{"compound": "FeNi2Te4", "space_group": "C2/m", "system": "+1% biaxial strain in the (001) plane", "method": "PBEsol+DMFT", "electronic heat capacity coefficient [mJ/(mol K²)]": 20.895}
{"compound": "Rb₇H₅Cl", "space_group": "#63", "method": "r2SCAN+rVV10", "distance to the convex hull [meV/atom]": 71, "cohesive energy [eV atom⁻¹]": 1.94, "electronic density of states at the Fermi level N(EF) [per eV per atom]": 0.09, "unrenormalized Sommerfeld coefficient γ0 [mJ/(mol K²)]": 2.7, "ρ [g/cm3]": 2.53}